At the PBE+U level, NaAgNi2O3 (space group P2_12_12_1) shows a unit-cell volume of 374.4 Å³, a number of formula units Z of 4 and a volume per atom of 13.37 Å³. According to HSE06, Mo3O5 (space group C2/c) has a unit-cell volume (32 atoms) of 352.6 Å³. According to EAM (force field), Zr8Cu (space group I4/mmm) has a unit-cell volume of 402.2 Å³, a number of formula units Z of 2 and a volume per atom of 22.35 Å³. According to r2SCAN, Mg6Ni5 (space group Immm) has a unit-cell volume (Z = 2) of 328.7 Å³. According to PBEsol, CoNi3Al4 (space group Im-3m) has a unit-cell volume of 186.1 Å³ and a number of atoms in the cell of 16. At the r2SCAN level, ThTiPt4Al2 (space group R-3m) shows a unit-cell volume (hexagonal axes, 24 atoms) of 424.3 Å³. At the r2SCAN+U level, Cu2NiSiO5 (space group C2/m) shows a unit-cell volume of 404.6 Å³ and a number of atoms in the cell of 36. According to MACE-MPA-0 (machine-learned potential), PdNiCuIn (space group I-4m2) has a unit-cell volume of 117.2 Å³ and a number of formula units Z of 2. At the HSE06 level, RbLaSe2 (space group R-3m) shows a unit-cell volume (hexagonal axes) of 411.5 Å³, a number of formula units Z of 3 and a volume per atom of 34.29 Å³. At the r2SCAN level, MnRh3H4 (space group Pm-3m) shows a unit-cell volume (8 atoms) of 64.64 Å³. At the HSE06 level, Ba2Ca2As2O (space group I4/mmm) shows a unit-cell volume (14 atoms) of 377.3 Å³ and a volume per atom of 26.95 Å³. According to PBEsol, WTi3Si2Ta2 (space group Pm) has a unit-cell volume (8 atoms) of 125.0 Å³. According to vdW-DF-cx, Ba4ICl7 (space group Pm) has a unit-cell volume of 363.3 Å³, a number of atoms in the cell of 12 and a volume per atom of 30.27 Å³. According to LDA, manganese dioxide (space group Pnnm) has a unit-cell volume (6 atoms) of 52.62 Å³. According to r2SCAN, Ni2Th13O24 (space group P4/mmm) has a unit-cell volume of 1177 Å³, a number of formula units Z of 2 and a volume per atom of 15.09 Å³. According to r2SCAN, Mg2Pd2In (space group R-3m) has a unit-cell volume (hexagonal axes) of 259.6 Å³, a number of formula units Z of 3 and a volume per atom of 17.31 Å³. At the HSE06+D3(BJ) level, C14H8ClNO2 (space group P2_12_12_1) (remark: doubtful: the cell isn't fully relaxed) shows a unit-cell volume (104 atoms) of 1105 Å³. According to r2SCAN+rVV10, C4H8O2S2 (space group P2_1/c) has a unit-cell volume (Z = 2) of 307.5 Å³. At the SevenNet-0 (machine-learned potential) level, UAu2Al2 (space group Cmme) (remark: not the ground state) shows a unit-cell volume of 399.0 Å³ and a number of formula units Z of 4. According to PBEsol, corundum-type indium sesquioxide (space group R-3c) has a unit-cell volume (hexagonal axes) of 383.7 Å³ and a number of formula units Z of 6. According to SevenNet-l3i5 (machine-learned potential), Co3PtSi4 (space group R3) has a unit-cell volume (hexagonal axes) of 283.2 Å³ and a number of formula units Z of 3. At the r2SCAN+rVV10 level, Ga2RuO5(O2) (space group P1) shows a unit-cell volume (Z = 8) of 927.2 Å³ and a volume per atom of 11.59 Å³. At the rev-vdW-DF2 level, WBiI (space group P-6m2) shows a unit-cell volume (Z = 2) of 152.8 Å³. At the PBE+D3(BJ) level, YBiSSe2 (space group R3m) shows a unit-cell volume (hexagonal axes, Z = 3) of 402.1 Å³. According to r2SCAN, Al34(NH)4(NH2)N31 (space group Cm) has a unit-cell volume of 1512 Å³ and a number of atoms in the cell of 152. At the PBE level, pyrite-type germanium oxide shows a unit-cell volume of 108.2 Å³ and a number of atoms in the cell of 12. At the r2SCAN level, double perovskite Ba2HoSbO6 shows a unit-cell volume of 595.2 Å³, a number of atoms in the cell of 40 and a volume per atom of 14.88 Å³. According to PET-OMAD-S (machine-learned potential), Ta5Sb2As2 (space group C2/m) has a unit-cell volume (Z = 2) of 344.3 Å³ and a volume per atom of 19.13 Å³. At the PBEsol level, MgZn4O5 (space group C2/m) shows a unit-cell volume of 192.7 Å³ and a number of formula units Z of 2. At the r2SCAN level, Y2ScNi (space group Imm2) shows a unit-cell volume of 192.8 Å³ and a number of atoms in the cell of 8. According to r2SCAN+D3(BJ)+SOC, ZnCdSSe (space group Pmc2_1) has a unit-cell volume of 188.5 Å³ and a number of formula units Z of 2. At the r2SCAN level, MgCd3HgS5 (space group R3m) shows a unit-cell volume (hexagonal axes) of 749.1 Å³, a number of atoms in the cell of 30 and a volume per atom of 24.97 Å³.